First-principles data

yttrium diselenide (space group Immm) by r2SCAN+rVV10 → mean Bader basin volume (Y) 14.9 Å³, mean Bader basin volume (Se) 30.6 Å³